Simulation summary

La2GdAuO6 (P-1)
functional: r2SCAN meta-GGA
net spin moment: 0.00 μB/atom